CaTiW(PO4)3 (space group Cc)
functional: r2SCAN+U
magnetization: 0.048 T

NiIrCl6 (space group P-31c)
functional: r2SCAN+U+rVV10
magnetization: 0.067 T
Fermi-level spin polarization: 100 %

Pu6VO12 (space group R-3)
functional: DFT (r2SCAN)
magnetization: 1.26 T
Fermi-level spin polarization: 100 %

Rb3NaMn2O8 (space group P-3m1)
functional: r2SCAN+U
magnetization: 0.099 T